Calculations on monoclinic Ca2AlSn2 (C2/m) with r²SCAN (remark: metallic, and in good metals electrons carry most of the heat) yield a bulk-to-shear modulus ratio of 2.52, a P-wave velocity V_P of 4.02 km/s, a transverse wave speed c_T of 2.05 km/s, an average sound velocity of 2.30 km/s, a Debye characteristic temperature of 227 K and a minimum lattice thermal conductivity of 0.50 W/mK.